Q: What does r2SCAN give for AlBiBaO₄ (space group P2₁/m)?
A: The highest LO frequency of the IR-active modes is 827 cm-1.

Q: What does r2SCAN and r2SCAN+rVV10 give for Sn₂CaS₅ (space group Pmmn)?
A: The highest LO frequency of the IR-active modes is 427 cm-1.

Q: What does r2SCAN give for BeCdS₂ (space group Pmc2₁)?
A: The highest LO frequency of the IR-active modes is 610 cm-1.

Task: estimate the r2SCAN and r2SCAN+rVV10 result for BaLiP (space group P6₃/mmc).
Answer: highest LO frequency of the IR-active modes 398 cm-1

Task: estimate the r2SCAN result for YBiCu2O2Se2 (space group P4mm).
Answer: highest LO frequency of the IR-active modes 533 cm-1

Q: What does r2SCAN give for Ca₂Ba₃Ge₂N₆ (space group C2/c)?
A: The highest LO frequency of the IR-active modes is 740 cm-1.

Task: estimate the r2SCAN and r2SCAN+rVV10 result for Al₅Sb₃Te₃ (space group Pmm2).
Answer: highest LO frequency of the IR-active modes 365 cm-1

Task: estimate the r2SCAN result for MgZn3Se4 (space group P-43m).
Answer: highest LO frequency of the IR-active modes 319 cm-1

Q: What does r2SCAN+U and HSE06 give for Ta₂NiO₆ (space group P321)?
A: The highest LO frequency of the IR-active modes is 847 cm-1.

Task: estimate the r2SCAN and HSE06 result for Ba2LaRuO6 (space group R-3).
Answer: highest LO frequency of the IR-active modes 694 cm-1

Q: What does r2SCAN give for Ag₂Ba₂TeSF₂ (space group P4mm)?
A: The highest LO frequency of the IR-active modes is 333 cm-1.

Task: estimate the r2SCAN result for CaO₂ (space group C2/c).
Answer: highest LO frequency of the IR-active modes 504 cm-1